[r²SCAN] La2OsRhSi4 in Amm2, uniaxial [100] strain of +1%: lattice parameter along the a axis = 4.175 Å, lattice constant b = 4.262 Å, length of lattice vector c = 17.23 Å, ρ = 7.402 g/cc, average nearest-neighbour interatomic distance = 2.598 Å, shortest Os–neighbor distance in the first coordination shell = 2.383 Å
[r²SCAN] ordered Al0.2In0.2Ga0.6P in Cm: formation energy per atom = -0.52 eV/atom
[spin-polarised G₀W₀@HSE06 (with r2SCAN+U's spin-orbit coupling added)] NiN2O2F4 in P-1, start: HSE06: QP band gap Eg (G0W0/HSE06, with SOC) = 3.94 eV, conduction band edge spin splitting (HSE06+G0W0 with SOC) = 0.00 eV, separation between the CBM and the lowest empty d state in spin-orbit-corrected one-shot GW starting from HSE06 = 4.18 eV
[r²SCAN] CaCdAsH in P63mc, on the lattice of CaCdPH: lowest ω_opt(Γ) (< 0 if imaginary) = 64.55 cm-1, average ε∞ = 8.136, directionally averaged long-wavelength refractive index = 2.852
[r2SCAN+rVV10] C15H6BrNO3 in P-1: 2p-projected electron count per C site in the occupied bands = 2.6, mean energy of the filled carbon 2p states measured from the valence band edge = -5.03 eV, 1s-projected electron count per H site in the occupied bands = 0.6, mean energy of the filled hydrogen 1s states measured from the valence band edge = -5.92 eV, 2p-projected electron count per O site in the occupied bands = 4.6, mean energy of the filled oxygen 2p states measured from the valence band edge = -4.04 eV
[r2SCAN with HSE06 band edges] crystalline HfMg on amorphous ZrO2 (remark: a learned potential made the glass; doubtful): barrier height ΦBp = 4.269 eV
[r²SCAN] RhPd2AgIn4 in R-3m: intraband plasma frequency = 6.35 eV, root mean square (RMS) electron velocity on the Fermi surface = 8.17 ×10⁵ m/s, ρ·λ = 10.4 ×10⁻¹⁶ Ω m², lowest free-carrier plasma energy = 5.53 eV, largest intraband plasma frequency = 6.72 eV, ρλ along the most favorable axis = 9.69 ×10⁻¹⁶ Ω m²
[r²SCAN] palladium sulfide in P6_3/mmc: magnetic moment per atom = 0.00 μB per atom